Calculated properties

We ran Boltzmann equation in r²SCAN+rVV10 on Cs$_5$LaTe$_8$ (space group I$\bar{4}$) (temperature: 300) and found that its Tr(κ$_L$)/3 at 300 K from DFT (r2SCAN) and the Boltzmann transport equation is 0.23 W/mK.

When rhombohedral YOF (space group R-3m) (temperature: 300, grain: 20) is calculated with Boltzmann equation in r²SCAN, the Tr(κ$_L$)/3 at 300 K from DFT (r2SCAN) and the Boltzmann transport equation is 7.58 W/mK, the lowest principal lattice thermal conductivity at 300 K from the phonon Boltzmann equation with r2SCAN force constants is 5.84 W/mK, the κ$_{ph}$ anisotropy ratio (max/min, 300 K, r2SCAN-BTE) is 1.45, the mean relative phonon linewidth at 300 K (BTE, r2SCAN) is 2.6 %, the ratio of coherence conductivity κ$_c$ to total lattice thermal conductivity κ$_L$ at 300 K (BTE with the r2SCAN functional) is 5 % and the lattice thermal conductivity κ$_L$ at 300 K with 20 nm grains (r2SCAN) is 3.9 W/mK.

Experiment gives AgGaS2 (I-42d) a thermal conductivity of 0.015 W/(cm K) (chalcopyrite). When chalcopyrite silver gallium sulfide (space group I$\bar{4}$2d) (temperature: 300) is calculated with Boltzmann equation in r²SCAN, the Tr(κ$_L$)/3 at 300 K from DFT (r2SCAN) and the Boltzmann transport equation is 1.04 W/mK, the lowest principal lattice thermal conductivity at 300 K from the phonon Boltzmann equation with r2SCAN force constants is 0.93 W/mK and the κ$_{ph}$ anisotropy ratio (max/min, 300 K, r2SCAN-BTE) is 1.18.

We ran Boltzmann equation in r²SCAN on AgTh3AsO5 (space group P4/nmm) (temperature: 300) and found that its Tr(κ$_L$)/3 at 300 K from DFT (r2SCAN) and the Boltzmann transport equation is 4.97 W/mK, its lattice thermal conductivity along the least conductive direction at 300 K (r2SCAN) is 2.07 W/mK, its lattice thermal conductivity anisotropy κ$_{max}$/κ$_{min}$ at 300 K (r2SCAN) is 3.1, its average frequency-normalised phonon broadening at 300 K at the r2SCAN level is 2.3 % and its ratio of coherence conductivity κ$_c$ to total lattice thermal conductivity κ$_L$ at 300 K (BTE with the r2SCAN functional) is 9 %.